Q: What does r2SCAN+rVV10 give for ScTeSe (Cmcm)?
A: The C_abs/V of a small sphere in water (400–700 nm) is 13 μm²/μm³ and the C_abs/V of a small sphere in water (700–1350 nm) is 5.9 μm²/μm³.

Q: What does r2SCAN+rVV10 give for triclinic C₆H₁₆F₂N₄O₂ (P1)?
A: The bulk modulus K is 23 GPa.